First-principles data

* Sc2Ag5F12 (space group #12): r²SCAN Curie-Weiss temperature θ_CW -8.4 K
* Al3Ga2Y2 (space group #12): r²SCAN volume 20.0 Å3/atom
* Ni6GeAs (space group P4/mmm): r²SCAN plasma frequency 2.93 eV, rms Fermi velocity ⟨v_F²⟩^(1/2) 2.74 ×10⁵ m/s, resistivity–mean free path product (ρλ) 16.8 ×10⁻¹⁶ Ω m², minimum plasma frequency 2.63 eV, ω_p,max 3.07 eV, electrical resistivity times electron mean free path (ρ·λ) for transport along the best axis 15.2 ×10⁻¹⁶ Ω m²
* AuNbP2O8 (space group #12): r²SCAN minimum P–O interatomic distance 1.50 Å, minimum Nb–O interatomic distance 1.95 Å, minimum Au–O interatomic distance 2.01 Å
* NiMo3Zr2 (space group #166): EAM (force field) (remark: doubtful: it relaxed to a cell whose proportions differ from the given one's by over 8%; without LO-TO splitting) highest Γ-point phonon frequency 312 cm^-1
* Mg2Ca (space group #139): r²SCAN plasma frequency 5.64 eV, rms Fermi velocity ⟨v_F²⟩^(1/2) 8.57 ×10⁵ m/s, resistivity–mean free path product (ρλ) 13.7 ×10⁻¹⁶ Ω m², minimum plasma frequency 5.59 eV, ω_p,max 5.74 eV, electrical resistivity times electron mean free path (ρ·λ) for transport along the best axis 12.4 ×10⁻¹⁶ Ω m²
* Zn3CuSr2Ge4 (space group #115): r²SCAN 3d-projected electron count per Cu site in the occupied bands 9.8, copper 3d band centre (filled states only, Fermi level at zero) -2.96 eV, 3d-projected electron count per Zn site in the occupied bands 9.9, zinc 3d band centre (filled states only, Fermi level at zero) -7.63 eV, 4s-projected electron count per Ge site in the occupied bands 1.7, germanium 4s band centre (filled states only, Fermi level at zero) -8.43 eV
* amorphous CaO–GaSb interface: dielectric-dependent PBE0 (remark: a learned potential made the glass; this method failed its lab check) theoretical insulator bandgap E_g 4.768 eV
* Zn5Ba4As4O3 (space group #53): r2SCAN+rVV10 theoretical bandgap 0.49 eV
* Ce5C2Cl9 (space group #2): r2SCAN+U depth of the other spin channel's band edge below the valence band maximum 0.01 eV, E_CBM(opposite spin) − E_CBM 0.02 eV
* V5MgO12 (space group #1): r2SCAN+U n-type DOS effective mass 2.5 m₀, effective density of states in the conduction band at 300 K 1e+20 per cm³, energy of the next same-spin conduction band above the lowest conduction band 0.02 eV, energy distance to the bottom of the conduction band of opposite spin 0.19 eV, effective hole mass 7.6 m₀, density of states effective mass of holes 5.8 m₀
* CuAlSn2 (space group P21): r²SCAN net spin moment 0.00 μB per atom
* C36H12F4N4 (space group #2): r²SCAN r2SCAN band gap without spin-orbit coupling 0.51 eV
* a-Te-Ge (45 at.% Ge, balance Te): r2SCAN+rVV10 (remark: a learned potential made the glass) dens. 5.54 g cm⁻³
* KAgBeBr4 (space group P21/m): r2SCAN+rVV10 volume 26.9 Å3/atom
* GaZn4Cu3La2 (space group #115): r²SCAN ρλ along the worst axis 33.6 ×10⁻¹⁶ Ω m²